DFT results

[GGA-PBEsol] ordered HfGe0.5Si1.5N4 (space group Pm): cell volume (14 atoms) = 176.2 Å³
[r²SCAN] Mg2Mn3Si5N10 (space group P1): cell volume (Z = 1) = 211.4 Å³